Computed values

Formula	Symmetry	Theory	Result
orthorhombic Co2NiSi6	Immm, No. 71	PBEsol	unit cell volume 226.6 Å³; number of formula units Z 2
triclinic ScBi2SbS6	P1, No. 1	PBEsol	unit cell volume (Z = 2) 507.0 Å³; volume per atom 25.35 Å³
cubic Zr6NiZn	Pm-3, No. 200	PBEsol	unit cell volume (Z = 1) 154.5 Å³
rhombohedral In3Se4	R-3m, No. 166	rev-vdW-DF2	unit cell volume (hexagonal axes, 21 atoms) 536.8 Å³; volume per atom 25.56 Å³